r2SCAN gives Ag₂Zr₈InMg [I4/mmm] a N(E) within ~0.4 eV of E_F of 0.801 states/eV per atom.
DD-RSH-CAM predicts that a substitutional Sn impurity at the Sb site in SbAs₃Se₆ [P2₁/m] (remark: further charges may be stable) has a (1-/1+) level relative to the valence band maximum of 0.04 eV and a (1-/1+) level's depth below the conduction band minimum of 0.84 eV.
r2SCAN+rVV10 gives InAcTe₂ [R-3m] an in-plane electron effective mass m*_ab of 0.42 m₀ and a m_e* along c of 0.96 m₀.
r2SCAN with HSE06 band edges predicts that a native Sr interstitial in SrTeO₄ [Pbcn] (remark: further charges may be stable) has a zero-phonon line energy E_ZPL for capture of a hole by the defect with charge 0 of 3.02 eV, a reorganization energy for hole capture by the q = 0 defect of 1.17 eV, a mean energy of the phonons coupled to hole capture by a centre of charge 0 of 55 meV, a lower bound on the electron–phonon coupling strength (Huang–Rhys S) for hole capture at defect charge 0 of 21.4, a classical barrier ΔE_b for non-radiative hole capture in the 0 charge state of 0.74 eV and a peak photon energy emitted if hole capture by the 0 charge state is radiative of 1.86 eV.
HSE06 gives Ca2HfZrAs4 [P2/m] a volume of 22.9 Å³ per atom.
PBEsol gives a substitutional Cu impurity at the Ni site (next to 6 Ir, 2 Ni and 4 Zr) in Ni₃Ir₃Zr₂ [Pmmm] (substitution level 1/12) a N(E) within ~0.4 eV of E_F of 0.764 states/eV per atom.
HSE06 gives Rb2TlPO4 [Imm2] (on the lattice of K2TlPO4) a threshold energy for strong absorption (10 per micrometer) of 5.520 eV, a reflectance at 589 nm of 7.429 %, a n(589 nm) of 1.749, an optical extinction coefficient at a wavelength of 589 nm of 0.000, a n(193 nm) of 2.041 and an optical extinction coefficient at a wavelength of 193 nm of 0.478.
RPBE gives the (112) surface of Pd3S [Cmcm] a RPBE molecular adsorption energy of O₂ of -0.56 eV.
r2SCAN gives IrRhV₆ [Pm-3] a vanadium 3d density of states at the Fermi energy per eV per vanadium atom of 0.51, a rhodium 4d density of states at the Fermi energy per eV per rhodium atom of 0.25 and an iridium 5d density of states at the Fermi energy per eV per iridium atom of 0.16.
r2SCAN+rVV10 gives Bi₃LaO₄Br₄ [Amm2] a formation energy from the elements of -1.80 eV/atom.
r2SCAN predicts that NiMg₂Ca [Cmcm] has a volume of 21.8 Å³ per atom.
r2SCAN gives TaLa₂O₄Cl₃ [Pmmn] an average atomic basin volume of lanthanum from Bader analysis of 19.3 Å^3, an average atomic basin volume of tantalum from Bader analysis of 10.2 Å^3, an average atomic basin volume of oxygen from Bader analysis of 13.9 Å^3 and an average atomic basin volume of chlorine from Bader analysis of 27.4 Å^3.